Computed values

Compound; Space group; Method; Remark; Result
hexagonal Zr2NiP2; P6_3/mmc; r2SCAN + SOC; The undoped crystal's own electrons and holes change the coefficient by 10 μV/K or more up to 10²¹ per cm³ at 300 K, up to 10²¹ at 600 K and up to 10²¹ at 900 K, and the second set's often at heavier doping and lower temperature too. Those values, of which some even have their sign reversed, hang on the overlap, and on giving electrons and holes the same relaxation time. r2SCAN can close a real gap. HSE06 gives these bands no gap; "undoped Seebeck coefficient (300 K) -12 μV/K; undoped Seebeck coefficient (600 K) -23 μV/K; undoped Seebeck coefficient (900 K) -29 μV/K"
rhombohedral AlSiTe; R-3m; r2SCAN + SOC; The undoped crystal's own electrons and holes change the coefficient by 10 μV/K or more up to 10¹⁸ per cm³ at 900 K, and the second set's often at heavier doping and lower temperature too. Those values hang on the gap, and on giving electrons and holes the same relaxation time. r2SCAN usually makes a gap too narrow. HSE06 gives these bands a gap of 1.44 eV; "undoped Seebeck coefficient (a, 600 K) -399 μV/K; undoped Seebeck coefficient (a, 900 K) -359 μV/K; undoped Seebeck coefficient (c, 600 K) 676 μV/K; undoped Seebeck coefficient (c, 900 K) 486 μV/K"
Ba2MgAsP; Cmc21; r2SCAN + SOC; -; "undoped Seebeck coefficient (a, 600 K) -495 μV/K; undoped Seebeck coefficient (a, 900 K) -420 μV/K; undoped Seebeck coefficient (b, 600 K) -240 μV/K; undoped Seebeck coefficient (b, 900 K) -210 μV/K; undoped Seebeck coefficient (c, 600 K) -430 μV/K; undoped Seebeck coefficient (c, 900 K) -378 μV/K"
monoclinic AgCuGa2Te2Se2; C2; HSE06 + SOC; -; "undoped Seebeck coefficient (600 K) -590 μV/K; undoped Seebeck coefficient (900 K) -398 μV/K"
monoclinic Y3BiO3; C2/m; r2SCAN + SOC; The undoped crystal's own electrons and holes change the coefficient by 10 μV/K or more up to 10¹⁹ per cm³ at 600 K and up to 10¹⁹ at 900 K, and the second set's often at heavier doping and lower temperature too. Those values hang on the gap, and on giving electrons and holes the same relaxation time. r2SCAN usually makes a gap too narrow. HSE06 gives these bands a gap of 0.70 eV; "undoped Seebeck coefficient (300 K) 626 μV/K; undoped Seebeck coefficient (600 K) 374 μV/K; undoped Seebeck coefficient (900 K) 283 μV/K"
hexagonal Ca3As2P; P-62m; r2SCAN + SOC; The undoped crystal's own electrons and holes change the coefficient by 10 μV/K or more up to 10¹⁹ per cm³ at 300 K, up to 10²⁰ at 600 K and up to 10²⁰ at 900 K, and the second set's often at heavier doping and lower temperature too. Those values, of which some even have their sign reversed, hang on the gap, and on giving electrons and holes the same relaxation time. r2SCAN usually makes a gap too narrow. HSE06 gives these bands a gap of 0.37 eV; "undoped Seebeck coefficient (300 K) -193 μV/K; undoped Seebeck coefficient (600 K) -169 μV/K; undoped Seebeck coefficient (900 K) -154 μV/K"
tetragonal Be2SnSiP4; I-4; r2SCAN + SOC; -; "undoped Seebeck coefficient (a, 600 K) -58 μV/K; undoped Seebeck coefficient (a, 900 K) -13 μV/K; undoped Seebeck coefficient (c, 600 K) 446 μV/K; undoped Seebeck coefficient (c, 900 K) 357 μV/K"
orthorhombic CuPSe; Pnma; r2SCAN + SOC; The undoped crystal's own electrons and holes change the coefficient by 10 μV/K or more up to 10²¹ per cm³ at 300 K, up to 10²¹ at 600 K and up to 10²¹ at 900 K, and the second set's often at heavier doping and lower temperature too. Those values, of which some even have their sign reversed, hang on the overlap, and on giving electrons and holes the same relaxation time. r2SCAN can close a real gap; "undoped Seebeck coefficient (a, 300 K) 3 μV/K; undoped Seebeck coefficient (a, 600 K) 45 μV/K; undoped Seebeck coefficient (a, 900 K) 83 μV/K; undoped Seebeck coefficient (b, 300 K) -36 μV/K; undoped Seebeck coefficient (b, 600 K) -59 μV/K; undoped Seebeck coefficient (b, 900 K) -71 μV/K"
c-sodium tetraselenophosphate; -; r2SCAN + SOC; -; undoped Seebeck coefficient (900 K) -278 μV/K
HfZr2Pd4As4; Pm; r2SCAN + SOC; The undoped crystal's own electrons and holes change the coefficient by 10 μV/K or more up to 10²⁰ per cm³ at 300 K, up to 10²¹ at 600 K and up to 10²¹ at 900 K, and the second set's often at heavier doping and lower temperature too. Those values, of which some even have their sign reversed, hang on the overlap, and on giving electrons and holes the same relaxation time. r2SCAN can close a real gap. HSE06 gives these bands no gap; "undoped Seebeck coefficient (300 K) -7 μV/K; undoped Seebeck coefficient (600 K) 2 μV/K; undoped Seebeck coefficient (900 K) 8 μV/K"
triclinic C5H5N2NaO4; P-1; r2SCAN + SOC; -; undoped Seebeck coefficient (900 K) 207 μV/K
orthorhombic AuInSnSe3; Cmcm; HSE06 + SOC; -; "undoped Seebeck coefficient (a, 300 K) -550 μV/K; undoped Seebeck coefficient (a, 600 K) -258 μV/K; undoped Seebeck coefficient (a, 900 K) -147 μV/K; undoped Seebeck coefficient (b, 300 K) 612 μV/K; undoped Seebeck coefficient (b, 600 K) 238 μV/K; undoped Seebeck coefficient (b, 900 K) 151 μV/K"